Calculated properties

CuAlSnS₄ (Imma) (at 600 K) was studied in r²SCAN, where its a-axis κ_ph within one 100 nm crystallite equals 2.1 W/mK, its lattice thermal conductivity κ_L of an individual 100 nm crystallite along the b axis equals 2.0 W/mK and its grain-interior phonon thermal conductivity parallel to c at 100 nm grain size equals 1.8 W/mK.

Sr3Fe2O5 (Immm) (at 300 K) was studied in r2SCAN+U, where its a-axis κ_ph within one 100 nm crystallite equals 3.7 W/mK, its lattice thermal conductivity κ_L of an individual 100 nm crystallite along the b axis equals 4.8 W/mK and its grain-interior phonon thermal conductivity parallel to c at 100 nm grain size equals 3.2 W/mK.

Within r²SCAN, K3PuO4(OH)2·2H2O (P21/c) (at 300 K) is found to have an a-axis κ_ph within one 100 nm crystallite of 0.96 W/mK and a lattice thermal conductivity κ_L of an individual 100 nm crystallite along the b axis of 0.89 W/mK.

Within r²SCAN, Cu6WSiS8 (P63mc) (at 300 K) is found to have an a-axis κ_ph within one 100 nm crystallite of 2.3 W/mK, a lattice thermal conductivity κ_L of an individual 100 nm crystallite along the b axis of 2.3 W/mK and a grain-interior phonon thermal conductivity parallel to c at 100 nm grain size of 2.0 W/mK.

Within r²SCAN, AgTiTeO₆ (C2/c) (at 600 K) is found to have an a-axis κ_ph within one 100 nm crystallite of 3.4 W/mK, a lattice thermal conductivity κ_L of an individual 100 nm crystallite along the b axis of 2.7 W/mK and a grain-interior phonon thermal conductivity parallel to c at 100 nm grain size of 1.6 W/mK.

Within r²SCAN, Sr₃ZnPtO₆ (R3̄c) (at 300 K) is found to have an a-axis κ_ph within one 100 nm crystallite of 1.6 W/mK, a lattice thermal conductivity κ_L of an individual 100 nm crystallite along the b axis of 1.6 W/mK and a grain-interior phonon thermal conductivity parallel to c at 100 nm grain size of 2.8 W/mK.

BaZnP2O7 (P-1) (at 300 K) was studied in r²SCAN, where its a-axis κ_ph within one 100 nm crystallite equals 1.8 W/mK, its lattice thermal conductivity κ_L of an individual 100 nm crystallite along the b axis equals 0.87 W/mK and its grain-interior phonon thermal conductivity parallel to c at 100 nm grain size equals 1.4 W/mK.

CdZn₂O₃ (Cc) (at 300 K) was studied in r²SCAN, where its a-axis κ_ph within one 100 nm crystallite equals 6.4 W/mK, its lattice thermal conductivity κ_L of an individual 100 nm crystallite along the b axis equals 5.4 W/mK and its grain-interior phonon thermal conductivity parallel to c at 100 nm grain size equals 6.4 W/mK.